Simulation summary

Within r2SCAN+rVV10, Y<sub>3</sub>Pd<sub>2</sub>Au<sub>3</sub> in #123 is found to have a unit cell volume of 162.6 Å³, a number of atoms in the cell of 8 and a volume per atom of 20.33 Å³. zinc telluride was studied in GGA-PBEsol, where its unit cell volume equals 223.4 Å³ and its number of formula units Z equals 4.